Computed values

Task: estimate the r2SCAN result for ordered Sr$_{0.5}$Ca$_{0.5}$Al$_2$Se$_4$ (P422).
Answer: electronic permittivity by r2SCAN 5.14

Task: estimate the r2SCAN+rVV10 result for Ba3CTe (P4/mbm).
Answer: net moment 0.00 μB per atom

Q: What does PBE give for CdO$_6$Sb$_2$ (P-31m)?
A: The mean electron mass is 0.24 electron masses.

Task: estimate the PBEsol result for CuTa$_2$W (P4/mmm).
Answer: elastic constant C13 163.7 GPa, elastic constant C33 310.9 GPa, elastic constant C44 68.63 GPa, Drude plasma energy (mean over directions) 5.025 eV, Drude plasma energy (in the basal plane) 4.791 eV and Drude plasma energy (along c) 5.464 eV

Task: estimate the r2SCAN result for C$_2$CaMo (P6$_3$/mmc).
Answer: density 5.10 g/cm³, cohesive energy 5.82 eV/atom and states at Fermi level 0.25 per eV per atom

Q: What does r2SCAN give for AsCaPt (I4$_1$md)?
A: The density is 8.00 g/cm³, the cohesive energy is 4.69 eV/atom and the states at Fermi level is 0.35 per eV per atom.

Q: What does HSE06 give for tetragonal barium titanate?
A: The calculated band gap is 3.37 eV.
Experimentally, it has a band gap of 3.3 eV.

Task: estimate the r2SCAN result for Cs3GaPb4 (Cmc21).
Answer: density 5.54 g/cm³, energy above competing phases 28 meV/atom and cohesive energy 2.34 eV/atom

Task: estimate the HSE06 result for Zn(OH)$_2$·H$_2$O (P2$_1$).
Answer: calculated band gap 4.85 eV

Task: estimate the HSE06 result for InHfCl4F (C2/m).
Answer: calculated least direct gap 3.88 eV

Task: estimate the r2SCAN result for RaGaSiH (P3m1).
Answer: net moment 0.00 μB per atom

Q: What does r2SCAN give for STe$_4$ (P3$_2$21)?
A: The density is 5.27 g/cm³, the energy above competing phases is 23 meV/atom and the cohesive energy is 2.38 eV/atom.